TaRu3 (space group I4/mmm) by PBEsol + SOC => superconducting energy gap 0.69 meV, superconducting gap spread 54 %, superconducting London penetration depth 43 nm, coherence length ξ 79 nm, γ (with electron-phonon mass enhancement) 16 mJ/(K² mol of formula units), DOS at EF summed over both spin channels 1.00 per eV per atom
Ho3SbO3 (space group C2/m), 121Sb Mössbauer parameters by r2SCAN meta-GGA => antimony isomer shift referenced to InSb 1.47 mm/s, signed quadrupole coupling constant (QCC) of Sb -1.68 mm/s, Vzz(Sb) 3.83 ×10²¹ V/m², antimony electric field gradient (EFG) asymmetry parameter 0.27
tetragonal Heusler FeRh2Sn by DFT-LDA => magnetic moment per atom 0.91 μ_B/atom; vs observed: saturation moment per atom 0.925 μB (tetragonally distorted Heusler, 4.2 K)
ZrI2 (space group Pmn2_1) by r²SCAN + SOC (remark: The undoped crystal's own electrons and holes change the coefficient by 10 μV/K or more up to 10¹⁸ per cm³ at 300 K, up to 10²⁰ at 600 K and up to 10²⁰ at 900 K, and the second set's often at heavier doping and lower temperature too. Those values, of which some even have their sign reversed, hang on the gap, and on giving electrons and holes the same relaxation time. r2SCAN usually makes a gap too narrow. HSE06 gives these bands a gap of 0.65 eV) => conductivity-to-relaxation-time ratio (undoped, a direction, 300 K) 0.027 ×10¹⁸ per Ω m s, conductivity-to-relaxation-time ratio (undoped, a direction, 600 K) 1.1 ×10¹⁸ per Ω m s, conductivity-to-relaxation-time ratio (undoped, a direction, 900 K) 4.9 ×10¹⁸ per Ω m s, ratio of b-axis electrical conductivity to relaxation time at 300 K without doping 0.015 ×10¹⁸ per Ω m s, ratio of b-axis electrical conductivity to relaxation time at 600 K without doping 0.59 ×10¹⁸ per Ω m s, ratio of b-axis electrical conductivity to relaxation time at 900 K without doping 2.1 ×10¹⁸ per Ω m s
beta-TeO3, at 2 GPa by PET-OMAD-S (machine-learned potential) (remark: without LO-TO splitting) => highest phonon wavenumber at q = 0 (without LO–TO splitting) 741 cm-1
Ga4TeSeS2 (space group Cm) by rev-vdW-DF2 => V/N 24.7 Å³/atom
C14 WBe2 (space group P63/mmc), (10-10) surface, ending in half a plane of Be over 2 Be and W2Be by r2SCAN meta-GGA => out-of-plane displacement of outer beryllium atoms (positive away from the slab centre) -0.16 angstrom
HfTi2W2N5 (space group R3m) by r2SCAN meta-GGA => crystal density 11.67 g/cc, ⟨dNN⟩ 2.146 angstrom, a 3.042 angstrom, unit-cell parameter c 37.92 angstrom, average of the 6 shortest interatomic distances from the W site 2.180 angstrom
Cr4GaAlC2 (space group P-6m2) by r2SCAN meta-GGA => largest local moment 1.42 μ_B, net magnetization 0.00 T, absolute value of the spin polarization at EF 0.00 %, energy gain of the FM state over the most stable alternative spin configuration -74 meV per magnetic atom
Li3USn2Se6 (space group C2/m) by r2SCAN meta-GGA => V/N 24.2 Å³/atom
P6_3/mmc Hf3Al3C5(0001)/P6_3/mmc AuSn(0001) junction by r²SCAN+rVV10 => work of separation (WoS) 2.38 J/m², shortest interatomic distance across the interface 2.39 angstrom, Φ(Hf3Al3C5) − Φ(AuSn) -0.88 eV
V5AlC2 (space group Immm) by r2SCAN meta-GGA => crystal density 5.55 g/cc, energy above the convex hull of competing phases 90 meV per atom, energy of cohesion 5.71 eV atom⁻¹, density of states at the Fermi level 0.47 per eV per atom